crystal & space group & system & functional & calculated lowest direct bandgap [eV] \\
\hline
Ba3MgTa2O9 & P-3m1 & - & r²SCANh & 4.929 \\
C2H14F4O5SeZr & P-1, No. 2 & - & HSE06+D3(BJ) & 6.445 \\
B1 Mg2 N3 Zn1 & P6_3/mmc, No. 194 & - & DFT (LDA) & 0.943 \\
C1 Ge4 Si1 Sn4 & P1, No. 1 & (001)-plane biaxial strain: +1% & hybrid DFT (HSE06) & 0.262 \\